Computed values

| Compound | Symmetry | Functional | Remark | Result |
|---|---|---|---|---|
| ordered Al$_{1.5}$Ga$_{0.5}$SSe$_{2}$ | No. 8 | PBEsol | - | mean electronic relative permittivity 5.113; long-wavelength refractive index (mean over directions) 2.261 |
| ordered CsSn$_{0.5}$Ge$_{0.5}$FBr$_{2}$ | No. 6 | PBEsol | - | mean electronic relative permittivity 4.039; long-wavelength refractive index (mean over directions) 2.010 |
| LiCa$_{2}$NS | No. 123 | PBEsol | doubtful | mean electronic relative permittivity 6.223; long-wavelength refractive index (mean over directions) 2.495 |
| ordered Mg$_{0.5}$Cd$_{0.5}$SiSb$_{2}$ | No. 82 | HLE16 | doubtful | mean electronic relative permittivity 12.09; long-wavelength refractive index (mean over directions) 3.477 |
| scandium yttrium nitride (Sc$_{4}$Y$_{3}$N$_{7}$) | No. 160 | r2SCAN | doubtful | mean electronic relative permittivity 10.19; long-wavelength refractive index (mean over directions) 3.192 |
| Rb$_{3}$Sc$_{3}$Te$_{4}$Se$_{2}$ | No. 12 | r2SCAN | - | mean electronic relative permittivity 6.496; long-wavelength refractive index (mean over directions) 2.549 |
| magnesium cadmium zinc selenide (MgCd$_{2}$Zn$_{3}$Se$_{6}$) | No. 156 | PBEsol | doubtful | mean electronic relative permittivity 7.030; mean lattice thermal conductivity at 300 K 5.067 W/(m K); lattice thermal conductivity across the c axis at 300 K 5.679 W/(m K); lattice thermal conductivity along the c axis at 300 K 3.845 W/(m K); mean lattice thermal conductivity at 300 K with a single isotope of each element 5.213 W/(m K); long-wavelength refractive index (mean over directions) 2.651 |
| GaAsO3 | R3m | HLE16 | - | mean electronic relative permittivity 3.444; long-wavelength refractive index (mean over directions) 1.856; birefringence (extraordinary less ordinary index) -0.068 |